Calculated properties

* Fr₂LuAgBr₆ (Fm-3m), +1.5% strain applied along the [110] axis: r2SCAN+D3(BJ)-ATM lowest Γ-point phonon frequency excluding acoustic modes (imaginary reported as negative) 20.96 cm^-1, average high-frequency dielectric constant 3.464, n_∞ (orientational average) 1.861
* SrLi4Ge3 (P4/mmm): HSE06 hybrid DFT lowest Γ-point phonon frequency excluding acoustic modes (imaginary reported as negative) 84.85 cm^-1
* Li₂BiSbS₄ (P2/m): DFT (PBEsol) lowest Γ-point phonon frequency excluding acoustic modes (imaginary reported as negative) 22.42 cm^-1
* MnPt₂ (Immm): HSE12s (remark: not the ground state) lowest Γ-point phonon frequency excluding acoustic modes (imaginary reported as negative) 80.20 cm^-1
* magnesium niobate (MgNb₂O₆) (C2/m): DFT (PBEsol) lowest Γ-point phonon frequency excluding acoustic modes (imaginary reported as negative) -75.36 cm^-1, average high-frequency dielectric constant 4.468, n_∞ (orientational average) 2.114
* Bi₂VO₅ (Cmc2₁): PET-OMat-S (machine-learned potential) lowest Γ-point phonon frequency excluding acoustic modes (imaginary reported as negative) 57.89 cm^-1
* ReB2-type ruthenium diboride: DFT (PBEsol) lowest Γ-point phonon frequency excluding acoustic modes (imaginary reported as negative) 179.7 cm^-1
* Sn₃C (P-3m1): HSE06 hybrid DFT lowest Γ-point phonon frequency excluding acoustic modes (imaginary reported as negative) -29.17 cm^-1